We ran r²SCAN on Ba3InTe2O9 (P-3m1) and found that its n(Te 5s) per atom summed over filled states is 1.4, its centroid of the occupied Te 5s PDOS (EF = 0) is -9.52 eV, its n(Te 5p) per atom summed over filled states is 1.6, its centroid of the occupied Te 5p PDOS (EF = 0) is -7.03 eV, its n(O 2p) per atom summed over filled states is 5.0 and its centroid of the occupied O 2p PDOS (EF = 0) is -4.30 eV.

When LaNi2PN (Cmcm) is calculated with r²SCAN, the n(La 5d) per atom summed over filled states is 1.8, the centroid of the occupied La 5d PDOS (EF = 0) is -2.98 eV, the n(La 4f) per atom summed over filled states is 0.3, the centroid of the occupied La 4f PDOS (EF = 0) is -1.80 eV, the n(Ni 3d) per atom summed over filled states is 8.8 and the centroid of the occupied Ni 3d PDOS (EF = 0) is -2.22 eV.

We ran r²SCAN on VAu3 (P4/mmm) and found that its n(V 3d) per atom summed over filled states is 3.9, its centroid of the occupied V 3d PDOS (EF = 0) is -1.62 eV, its n(Au 5d) per atom summed over filled states is 9.7 and its centroid of the occupied Au 5d PDOS (EF = 0) is -4.61 eV.

We ran r²SCAN on CaLa2MgCo (P4/mmm) and found that its n(La 5d) per atom summed over filled states is 2.6, its centroid of the occupied La 5d PDOS (EF = 0) is -1.58 eV, its n(La 4f) per atom summed over filled states is 0.2, its centroid of the occupied La 4f PDOS (EF = 0) is -1.26 eV, its n(Co 3d) per atom summed over filled states is 8.0 and its centroid of the occupied Co 3d PDOS (EF = 0) is -1.78 eV.

We ran r²SCAN on AgCdGaF6 (P-31c) and found that its n(Ag 4d) per atom summed over filled states is 10, its silver 4d band centre (filled states only, valence band top at zero) is -0.57 eV, its n(Cd 4d) per atom summed over filled states is 10, its cadmium 4d band centre (filled states only, valence band top at zero) is -6.98 eV, its n(Ga 4s) per atom summed over filled states is 0.4 and its gallium 4s band centre (filled states only, valence band top at zero) is -7.28 eV.

We ran r²SCAN on Hf6InSn (P4/mmm) and found that its n(Sn 5s) per atom summed over filled states is 1.2, its centroid of the occupied Sn 5s PDOS (EF = 0) is -8.54 eV, its n(Sn 5p) per atom summed over filled states is 3.0 and its centroid of the occupied Sn 5p PDOS (EF = 0) is -3.41 eV.

When Rb4IBr2Cl (Imma) is calculated with r2SCAN+rVV10, the n(Cl 3p) per atom summed over filled states is 5.8 and the chlorine 3p band centre (filled states only, valence band top at zero) is -1.02 eV.

When ScAu (Pm-3m) is calculated with r²SCAN, the n(Sc 3d) per atom summed over filled states is 1.9, the centroid of the occupied Sc 3d PDOS (EF = 0) is -2.46 eV, the n(Au 5d) per atom summed over filled states is 9.6 and the centroid of the occupied Au 5d PDOS (EF = 0) is -5.22 eV.

When WFe3Pd12 (P4/mmm) is calculated with r²SCAN, the n(W 5d) per atom summed over filled states is 4.7, the centroid of the occupied W 5d PDOS (EF = 0) is -3.68 eV, the n(Fe 3d) per atom summed over filled states is 6.3, the centroid of the occupied Fe 3d PDOS (EF = 0) is -4.21 eV, the n(Pd 4d) per atom summed over filled states is 9.3 and the centroid of the occupied Pd 4d PDOS (EF = 0) is -3.15 eV.

We ran r²SCAN on clinopyroxene CaZnGe2O6 and found that its n(Zn 3d) per atom summed over filled states is 9.9, its zinc 3d band centre (filled states only, valence band top at zero) is -3.65 eV, its n(Ge 4s) per atom summed over filled states is 0.5, its germanium 4s band centre (filled states only, valence band top at zero) is -7.42 eV, its n(Ge 4p) per atom summed over filled states is 1.0 and its germanium 4p band centre (filled states only, valence band top at zero) is -4.35 eV.

When LiPbBiCl6 (P-31c) is calculated with r2SCAN+rVV10, the n(Cl 3p) per atom summed over filled states is 5.5 and the chlorine 3p band centre (filled states only, valence band top at zero) is -2.13 eV.

When Mg2InAl (Pmmm) is calculated with r²SCAN, the n(In 5s) per atom summed over filled states is 1.4, the centroid of the occupied In 5s PDOS (EF = 0) is -5.62 eV, the n(In 5p) per atom summed over filled states is 2.8, the centroid of the occupied In 5p PDOS (EF = 0) is -3.14 eV, the n(Al 3p) per atom summed over filled states is 2.8 and the centroid of the occupied Al 3p PDOS (EF = 0) is -2.99 eV.